Q: What does r²SCAN give for SrCa4Mg2 (Cmmm)?
A: The elastic modulus c11 is 42.1 GPa, the elastic modulus c12 is 7.8 GPa, the elastic modulus c13 is 10.4 GPa, the elastic modulus c22 is 38.7 GPa, the elastic modulus c23 is 15.5 GPa and the elastic modulus c33 is 23.7 GPa.

Q: What does r²SCAN give for Ca5Rh2 (C2/c)?
A: The elastic modulus c11 is 58.1 GPa, the elastic modulus c12 is 23.1 GPa, the elastic modulus c13 is 27.5 GPa, the elastic modulus c22 is 46.8 GPa, the elastic modulus c23 is 32.6 GPa and the elastic modulus c33 is 64.6 GPa.

Q: What does r2SCAN+rVV10 give for C18H10Ca2CuO14 (P-1)?
A: The elastic modulus c44 is 32.7 GPa, the elastic modulus c55 is 11.7 GPa, the elastic modulus c66 is 13.9 GPa, the elastic modulus c14 is -1.2 GPa, the elastic modulus c15 is 2.1 GPa and the elastic modulus c16 is -2.9 GPa.

Q: What does r²SCAN give for ZrRhCuSi2 (I-4m2)?
A: The elastic modulus c11 is 241 GPa, the elastic modulus c12 is 131 GPa, the elastic modulus c13 is 146 GPa, the elastic modulus c33 is 294 GPa, the elastic modulus c44 is 86.3 GPa and the elastic modulus c66 is 110 GPa.

Q: What does r²SCAN give for Ba3Ga4 (Immm)?
A: The elastic modulus c11 is 69.0 GPa, the elastic modulus c13 is 12.9 GPa, the elastic modulus c22 is 54.2 GPa, the elastic modulus c23 is 24.9 GPa and the elastic modulus c33 is 33.8 GPa.

Task: estimate the r²SCAN result for HfFeP (hafnium iron phosphide) (P-62m, #189).
Answer: elastic modulus c11 304 GPa, elastic modulus c12 108 GPa, elastic modulus c13 133 GPa, elastic modulus c33 312 GPa and elastic modulus c44 145 GPa

Task: estimate the r²SCAN result for Ti4CN (P21/c).
Answer: elastic modulus c44 138 GPa, elastic modulus c55 135 GPa, elastic modulus c66 147 GPa, elastic modulus c15 19.2 GPa, elastic modulus c25 -25.7 GPa and elastic modulus c35 23.7 GPa

Q: What does r2SCAN+rVV10 give for Ac2SiCl2 (P-3m1, #164)?
A: The elastic modulus c11 is 87.7 GPa, the elastic modulus c12 is 37.5 GPa, the elastic modulus c13 is 38.7 GPa, the elastic modulus c33 is 60.2 GPa, the elastic modulus c44 is 36.0 GPa and the elastic modulus c14 is -2.0 GPa.